Calculations on Y6Ge2Te3S [C2/m] with r2SCAN+rVV10 yield a hyperbolic bandwidth of 0.13 eV and a mean interband ε″ (800–2500 nm) of 4.8. Calculations on SrPtP2 [P2/m] with r²SCAN yield a hyperbolic bandwidth of 0.00 eV and a mean interband ε″ (800–2500 nm) of 4.8. With r²SCAN, we obtain for Mg2Ga9Al [P4/mmm] a hyperbolic bandwidth of 0.00 eV and a mean interband ε″ (800–2500 nm) of 110. Calculations on Ni8ZnGe2 [C2/m] with r²SCAN yield a hyperbolic bandwidth of 0.00 eV and a mean interband ε″ (800–2500 nm) of 44. With r²SCAN, we obtain for Mg3Pt2Zn2 [C2/m] a hyperbolic bandwidth of 0.00 eV and a mean interband ε″ (800–2500 nm) of 24. Calculations on Ba2Rh12Si7 [P-6] with r²SCAN yield a hyperbolic bandwidth of 0.00 eV and a mean interband ε″ (800–2500 nm) of 41. Calculations on Y4Al2O [I4/mmm] with r²SCAN yield a hyperbolic bandwidth of 0.00 eV and a mean interband ε″ (800–2500 nm) of 33. With r²SCAN, we obtain for ScW2Mo8 [C2/m] a hyperbolic bandwidth of 0.00 eV and a mean interband ε″ (800–2500 nm) of 51. Calculations on NaHg2 [P6/mmm] with r²SCAN yield a hyperbolic bandwidth of 0.31 eV and a mean interband ε″ (800–2500 nm) of 1.3. Calculations on Y3Mg3Au2Al [P-62m] with r²SCAN yield a hyperbolic bandwidth of 0.00 eV and a mean interband ε″ (800–2500 nm) of 35. Calculations on Mg4Ag15Al [P4/mmm] with r²SCAN yield a hyperbolic bandwidth of 0.00 eV and a mean interband ε″ (800–2500 nm) of 9.5. With r²SCAN, we obtain for Fe4Co [I4/m] a hyperbolic bandwidth of 0.00 eV and a mean interband ε″ (800–2500 nm) of 22. Calculations on CaLa3Zn3 [Cmmm] with r²SCAN yield a hyperbolic bandwidth of 0.00 eV and a mean interband ε″ (800–2500 nm) of 45. With r²SCAN, we obtain for Mg6Ga5Sn [Cmmm] a hyperbolic bandwidth of 0.13 eV and a mean interband ε″ (800–2500 nm) of 22. With r²SCAN, we obtain for CaPd6Ga12 [R-3m] a hyperbolic bandwidth of 0.00 eV and a mean interband ε″ (800–2500 nm) of 52. With r²SCAN, we obtain for BaCuSn3 [I4mm] a hyperbolic bandwidth of 0.00 eV and a mean interband ε″ (800–2500 nm) of 34.